Zr2TaSi6 (C222, No. 21) was studied in vdW-DF2, where its volume of the conventional unit cell (18 atoms) equals 306.5 Å³.
Within PET-OMAD-S (machine-learned potential), pyrite-type OsS2 (Pa-3, No. 205) is found to have a volume of the conventional unit cell (Z = 4) of 175.5 Å³ and a volume per atom of 14.63 Å³.
Ac2SeO6 (Fm-3m) was studied in DFT (r2SCAN), where its volume of the conventional unit cell (36 atoms) equals 483.5 Å³ and its volume per atom equals 13.43 Å³.
Within DFT (r2SCAN), TiNbSb (Pnma, No. 62) is found to have a volume of the conventional unit cell of 231.0 Å³ and a number of formula units Z of 4.
Sr4GeP4 (P-43n) was studied in r²SCAN+rVV10, where its volume of the conventional unit cell equals 1945 Å³ and its number of atoms in the cell equals 72.
Within MACE-MPA-0 (machine-learned potential), Pt5InSi (P4/mmm, No. 123) is found to have a volume of the conventional unit cell of 113.3 Å³, a number of atoms in the cell of 7 and a volume per atom of 16.19 Å³.
Within hybrid DFT (HSE06), Ca3YGe2SbTeO14 (Pmna, No. 53) is found to have a volume of the conventional unit cell of 517.4 Å³ and a number of atoms in the cell of 44.
AgInSiSe4 (I-4, No. 82) was studied in WC, where its volume of the conventional unit cell (14 atoms) equals 347.5 Å³.
Ge7Si (P-43m, No. 215) was studied in MACE-MPA-0 (machine-learned potential), where its volume of the conventional unit cell (8 atoms) equals 183.1 Å³.
Bi5As4Te (Immm, No. 71) was studied in DFT (r2SCAN), where its volume of the conventional unit cell equals 567.2 Å³ and its number of formula units Z equals 2.
Within r²SCAN+rVV10, Zr8C2O (C2/m, No. 12) is found to have a volume of the conventional unit cell of 396.2 Å³, a number of atoms in the cell of 22 and a volume per atom of 18.01 Å³.
MgTiF6 (Fm-3m, No. 225) was studied in PET-MAD-S 1.6+D3(BJ) (machine-learned potential), where its volume of the conventional unit cell equals 451.6 Å³ and its number of atoms in the cell equals 32.
MgNi4CrO7 (C2/m, No. 12) was studied in hybrid DFT (HSE06), where its volume of the conventional unit cell equals 496.1 Å³ and its number of formula units Z equals 4.
UNiPt4 (F-43m, No. 216) was studied in DFT (r2SCAN), where its volume of the conventional unit cell equals 404.1 Å³, its number of formula units Z equals 4 and its volume per atom equals 16.84 Å³.
TaRuGe (P-6m2) was studied in PET-MAD-S 1.6 (machine-learned potential), where its volume of the conventional unit cell (Z = 1) equals 45.78 Å³ and its volume per atom equals 15.26 Å³.
Within r²SCAN+rVV10, 15R-ZnS is found to have a volume of the conventional unit cell (hexagonal axes) of 580.5 Å³ and a number of atoms in the cell of 30.
V3In (Cmcm, No. 63) was studied in DFT (r2SCAN), where its volume of the conventional unit cell equals 243.8 Å³ and its number of atoms in the cell equals 16.
BaTeBr6 (C2/m) was studied in DFT (r2SCAN), where its volume of the conventional unit cell (16 atoms) equals 594.1 Å³.